Calculated properties

CrRh4Ge2 in R-3m by r²SCAN -> principal EFG component V_zz at the Cr site 0.39 ×10²¹ V/m², electric field gradient asymmetry η at the chromium nucleus 0.39, abs(C_Q) for Cr 1.42 MHz, position of the highest-frequency peak in the chromium NQR spectrum 0.729 MHz, principal EFG component V_zz at the Ge site 0.63 ×10²¹ V/m², electric field gradient asymmetry η at the germanium nucleus 0.08